DFT results

tetragonal lanthanum yttrium cobalt phosphide (LaYCo₄P₄) [P4/mmm, No. 123] by DFT (r2SCAN) → logarithmic volume derivative of the magnetic moment 0.55, bulk modulus under hydrostatic loading 129 GPa